Simulation summary

DFT-r2SCAN run on Cr4Ga2CN in P-3m1, #164 finished: largest on-site spin moment (sphere-integrated) = 2.23 μ_B